Na2TlAg3Br6 (C2/m) was studied in r2SCAN+rVV10 shifted to the HSE06 gap, where its long-wavelength refractive index equals 2.07, its high-frequency dielectric constant ε∞ equals 4.30, its index of refraction at 589 nm equals 2.15, its Δn(λ → ∞) equals 0.032, its 589 nm birefringence equals 0.040 and its νd equals 18.
Within DFT-r2SCAN, MgPtZn₃ (P2₁/m, no. 11) is found to have a C46 of -11.5 GPa.